Calculated properties

Within PBE+D3(BJ), trigonal Ca2NF (calcium nitride fluoride) (P-3m1) is found to have a unit cell volume (Z = 1) of 61.63 Å³ and a volume per atom of 15.41 Å³.